First-principles data

EAM (force field) run on Ta3W2Mo (No. 65) finished: shear modulus (VRH average) = 97.87 GPa, isotropic Young's modulus in the Voigt–Reuss–Hill (VRH) scheme = 257.6 GPa, VRH Poisson's ratio = 0.316, speed of sound (longitudinal, polycrystalline) = 4.678 km/s, shear sound speed (polycrystalline) = 2.426 km/s, Debye temperature from elastic wave velocities = 316.0 K
SevenNet-0 (machine-learned potential) run on HfTi2PtAu2Al3 (No. 38) finished: shear modulus (VRH average) = 19.35 GPa, isotropic Young's modulus in the Voigt–Reuss–Hill (VRH) scheme = 55.48 GPa, VRH Poisson's ratio = 0.433, speed of sound (longitudinal, polycrystalline) = 4.048 km/s, shear sound speed (polycrystalline) = 1.389 km/s, Debye temperature from elastic wave velocities = 181.6 K
r²SCAN run on KAgCl3 (No. 15) finished: shear modulus (VRH average) = 7.11 GPa, isotropic Young's modulus in the Voigt–Reuss–Hill (VRH) scheme = 18.63 GPa, VRH Poisson's ratio = 0.309, speed of sound (longitudinal, polycrystalline) = 2.916 km/s, shear sound speed (polycrystalline) = 1.533 km/s, Debye temperature from elastic wave velocities = 168.5 K
SevenNet-l3i5 (machine-learned potential) run on CaRhIn2 (No. 63) finished: shear modulus (VRH average) = 15.12 GPa, isotropic Young's modulus in the Voigt–Reuss–Hill (VRH) scheme = 42.13 GPa, VRH Poisson's ratio = 0.393, speed of sound (longitudinal, polycrystalline) = 3.560 km/s, shear sound speed (polycrystalline) = 1.494 km/s, Debye temperature from elastic wave velocities = 177.3 K
MACE-MPA-0 (machine-learned potential) run on LaSnN (No. 129) finished: shear modulus (VRH average) = 22.58 GPa, isotropic Young's modulus in the Voigt–Reuss–Hill (VRH) scheme = 56.87 GPa, elastic stiffness c11 = 63.74 GPa, elastic stiffness c12 = 24.96 GPa, elastic stiffness c13 = 25.92 GPa, elastic stiffness c33 = 73.89 GPa
BEEF-vdW run on Rb2PdSe2 (Immm) finished: shear modulus (VRH average) = 12.42 GPa, isotropic Young's modulus in the Voigt–Reuss–Hill (VRH) scheme = 31.95 GPa, VRH Poisson's ratio = 0.286, speed of sound (longitudinal, polycrystalline) = 3.004 km/s, shear sound speed (polycrystalline) = 1.644 km/s, Debye temperature from elastic wave velocities = 172.9 K
PET-MAD-S 1.6 (machine-learned potential) run on SrAu2 (No. 227) finished: shear modulus (VRH average) = 13.53 GPa, isotropic Young's modulus in the Voigt–Reuss–Hill (VRH) scheme = 38.06 GPa, elastic stiffness c11 = 82.99 GPa, elastic stiffness c12 = 60.75 GPa, elastic stiffness c44 = 15.42 GPa, VRH Poisson's ratio = 0.407
PET-OMat-S (machine-learned potential) run on TaV2CN2 (No. 8) finished: shear modulus (VRH average) = 213.1 GPa, isotropic Young's modulus in the Voigt–Reuss–Hill (VRH) scheme = 521.4 GPa, VRH Poisson's ratio = 0.223, speed of sound (longitudinal, polycrystalline) = 8.040 km/s, shear sound speed (polycrystalline) = 4.798 km/s, Debye temperature from elastic wave velocities = 742.6 K
PET-MAD-S 1.6 (machine-learned potential) run on TaNbAsP (No. 6), periodic 2/2 multilayer finished: shear modulus (VRH average) = 99.88 GPa, isotropic Young's modulus in the Voigt–Reuss–Hill (VRH) scheme = 249.0 GPa, VRH Poisson's ratio = 0.247, speed of sound (longitudinal, polycrystalline) = 5.600 km/s, shear sound speed (polycrystalline) = 3.248 km/s, Debye temperature from elastic wave velocities = 420.2 K
PET-OMAD-S (machine-learned potential) run on SnPb2SiO8 (No. 65) finished: shear modulus (VRH average) = 68.87 GPa, isotropic Young's modulus in the Voigt–Reuss–Hill (VRH) scheme = 182.2 GPa, VRH Poisson's ratio = 0.323, speed of sound (longitudinal, polycrystalline) = 5.740 km/s, shear sound speed (polycrystalline) = 2.938 km/s, Debye temperature from elastic wave velocities = 428.6 K
MACE-MPA-0 (machine-learned potential) run on W4Rh (I4/mmm) finished: shear modulus (VRH average) = 79.71 GPa, isotropic Young's modulus in the Voigt–Reuss–Hill (VRH) scheme = 217.9 GPa, elastic stiffness c11 = 333.1 GPa, elastic stiffness c12 = 258.9 GPa, elastic stiffness c13 = 223.3 GPa, elastic stiffness c33 = 379.2 GPa
MACE-MPA-0 (machine-learned potential) run on Ta2NbW13 (No. 38) finished: shear modulus (VRH average) = 136.3 GPa, isotropic Young's modulus in the Voigt–Reuss–Hill (VRH) scheme = 361.5 GPa, highest phonon frequency at q = 0 for the cell used in the calculation = 242.2 cm⁻¹, Ta3W13–Nb3W13 mixing energy (Amm2 endmembers as reference) = -0.869 meV/atom, VRH Poisson's ratio = 0.326, speed of sound (longitudinal, polycrystalline) = 5.420 km/s
GGA-PBEsol run on In2Al4As3Bi3 (No. 156), at the lattice parameters of In2Al4As3Sb3 finished: shear modulus (VRH average) = 24.81 GPa, isotropic Young's modulus in the Voigt–Reuss–Hill (VRH) scheme = 65.68 GPa, elastic stiffness c11 = 101.1 GPa, elastic stiffness c12 = 43.72 GPa, elastic stiffness c13 = 39.50 GPa, elastic stiffness c33 = 110.7 GPa
MACE-MPA-0 (machine-learned potential) run on Ta2Cu3IrAl2 (P4mm) finished: shear modulus (VRH average) = 78.69 GPa, isotropic Young's modulus in the Voigt–Reuss–Hill (VRH) scheme = 205.2 GPa, elastic stiffness c11 = 273.9 GPa, elastic stiffness c12 = 130.1 GPa, elastic stiffness c13 = 139.1 GPa, elastic stiffness c33 = 212.8 GPa
PET-OMAD-S (machine-learned potential) run on Zr2Pd4ZnGa (No. 187), periodic 2/2 multilayer finished: shear modulus (VRH average) = 44.55 GPa, isotropic Young's modulus in the Voigt–Reuss–Hill (VRH) scheme = 121.3 GPa, VRH Poisson's ratio = 0.362, speed of sound (longitudinal, polycrystalline) = 4.710 km/s, shear sound speed (polycrystalline) = 2.193 km/s, Debye temperature from elastic wave velocities = 287.9 K
PET-MAD-S 1.6 (machine-learned potential) run on Li3MgSc4Pt4 (No. 2) finished: shear modulus (VRH average) = 35.27 GPa, isotropic Young's modulus in the Voigt–Reuss–Hill (VRH) scheme = 93.41 GPa, highest phonon frequency at q = 0 for the cell used in the calculation = 483.9 cm⁻¹, MgScPt–LiScPt mixing energy (Cmcm endmembers as reference) = -5.290 meV/atom, VRH Poisson's ratio = 0.324, speed of sound (longitudinal, polycrystalline) = 4.120 km/s
r²SCAN run on scheelite-type BaWO4, initial structure: C2/c (remark: doubtful: a label or description may not fit the structure that was computed) finished: shear modulus (VRH average) = 26.13 GPa, isotropic Young's modulus in the Voigt–Reuss–Hill (VRH) scheme = 68.94 GPa, elastic stiffness c11 = 99.30 GPa, elastic stiffness c12 = 58.32 GPa, elastic stiffness c13 = 44.27 GPa
MACE-MPA-0 (machine-learned potential) run on Ti3IrPt2Si3 (P3m1) finished: shear modulus (VRH average) = 33.62 GPa, isotropic Young's modulus in the Voigt–Reuss–Hill (VRH) scheme = 93.25 GPa, elastic stiffness c11 = 202.4 GPa, elastic stiffness c12 = 118.5 GPa, elastic stiffness c13 = 110.5 GPa, elastic stiffness c33 = 162.7 GPa
GGA-PBEsol run on KHgTlCl6 (No. 149) finished: shear modulus (VRH average) = 4.53 GPa, isotropic Young's modulus in the Voigt–Reuss–Hill (VRH) scheme = 12.39 GPa, elastic stiffness c11 = 31.94 GPa, elastic stiffness c12 = 20.86 GPa, elastic stiffness c13 = 10.64 GPa
PET-MAD-S 1.6 (machine-learned potential) run on Cs2AgAuTe2 (No. 187) finished: shear modulus (VRH average) = 13.98 GPa, isotropic Young's modulus in the Voigt–Reuss–Hill (VRH) scheme = 35.46 GPa, elastic stiffness c11 = 62.25 GPa, elastic stiffness c12 = 28.05 GPa, elastic stiffness c13 = 14.10 GPa, elastic stiffness c33 = 24.50 GPa
PET-OMAD-S (machine-learned potential) run on Y2VAsO8 (No. 119) finished: shear modulus (VRH average) = 53.41 GPa, isotropic Young's modulus in the Voigt–Reuss–Hill (VRH) scheme = 141.3 GPa, highest phonon frequency at q = 0 for the cell used in the calculation = 882.0 cm⁻¹, YVO4–YAsO4 mixing energy (I41/amd endmembers as reference) = -1.309 meV/atom, VRH Poisson's ratio = 0.323, speed of sound (longitudinal, polycrystalline) = 6.711 km/s
r²SCAN+rVV10 run on Ga2SnGeSe2 (No. 160) finished: shear modulus (VRH average) = 19.86 GPa, isotropic Young's modulus in the Voigt–Reuss–Hill (VRH) scheme = 50.16 GPa, elastic stiffness c11 = 88.95 GPa, elastic stiffness c12 = 31.47 GPa, elastic stiffness c13 = 15.10 GPa, elastic stiffness c33 = 42.99 GPa
PET-MAD-S 1.6 (machine-learned potential) run on Ra3SrO4 (No. 65) finished: shear modulus (VRH average) = 30.84 GPa, isotropic Young's modulus in the Voigt–Reuss–Hill (VRH) scheme = 81.01 GPa, VRH Poisson's ratio = 0.313, speed of sound (longitudinal, polycrystalline) = 3.789 km/s, shear sound speed (polycrystalline) = 1.976 km/s, Debye temperature from elastic wave velocities = 235.6 K
PET-MAD-S 1.6+D3(BJ) (machine-learned potential) run on Be2Zn3CdSe2S2Te2 (P1) finished: shear modulus (VRH average) = 32.12 GPa, isotropic Young's modulus in the Voigt–Reuss–Hill (VRH) scheme = 82.39 GPa, highest phonon frequency at q = 0 for the cell used in the calculation = 507.8 cm⁻¹, Be2Zn3CdSe4Te2–Be2Zn3CdS4Te2 mixing energy (P1 endmembers as reference) = 12.64 meV/atom, VRH Poisson's ratio = 0.282, speed of sound (longitudinal, polycrystalline) = 4.561 km/s
PET-OMat-S (machine-learned potential) run on Ba2VO4 (No. 139) finished: shear modulus (VRH average) = 45.96 GPa, isotropic Young's modulus in the Voigt–Reuss–Hill (VRH) scheme = 117.6 GPa, elastic stiffness c11 = 159.9 GPa, elastic stiffness c12 = 57.46 GPa, elastic stiffness c13 = 55.13 GPa, elastic stiffness c33 = 146.8 GPa
PET-OMat-S (machine-learned potential) run on CsRbZnFeH6 (No. 156) finished: shear modulus (VRH average) = 14.60 GPa, isotropic Young's modulus in the Voigt–Reuss–Hill (VRH) scheme = 36.64 GPa, elastic stiffness c11 = 43.75 GPa, elastic stiffness c12 = 16.10 GPa, elastic stiffness c13 = -4.80 GPa, elastic stiffness c33 = 139.4 GPa
PET-OMat-S (machine-learned potential) run on IrNi2ZnB (No. 123) finished: shear modulus (VRH average) = 79.23 GPa, isotropic Young's modulus in the Voigt–Reuss–Hill (VRH) scheme = 209.1 GPa, elastic stiffness c11 = 352.4 GPa, elastic stiffness c12 = 100.6 GPa, elastic stiffness c13 = 90.21 GPa, elastic stiffness c33 = 487.2 GPa
PET-MAD-S 1.6 (machine-learned potential) run on Pd5Al3 (No. 65) finished: shear modulus (VRH average) = 65.40 GPa, isotropic Young's modulus in the Voigt–Reuss–Hill (VRH) scheme = 171.0 GPa, VRH Poisson's ratio = 0.307, speed of sound (longitudinal, polycrystalline) = 5.150 km/s, shear sound speed (polycrystalline) = 2.717 km/s, Debye temperature from elastic wave velocities = 372.0 K